DFT results

Q: What does revPBE give for Re2Al (space group I4/mmm)?
A: The unit-cell volume is 87.60 Å³, the number of atoms in the cell is 6 and the volume per atom is 14.60 Å³.

Task: estimate the hybrid DFT (HSE06) result for Be2ZnCdS4 (space group Pc).
Answer: volume of the unit cell (16 atoms) 287.4 Å³ and volume per atom 17.96 Å³

Task: estimate the DFT (r2SCAN) result for Ca2Pb2ZrTi3O12 (space group P4).
Answer: unit-cell volume 246.2 Å³, number of formula units Z 1 and volume per atom 12.31 Å³

Task: estimate the hybrid DFT (HSE06) result for WHfTiO6 (space group P1).
Answer: cell volume V (9 atoms) 188.3 Å³